Simulation summary

| compound | symmetry | method | compression modulus [GPa] |
|---|---|---|---|
| VMn2Zn | Fm-3m | DFT-r2SCAN | 94 |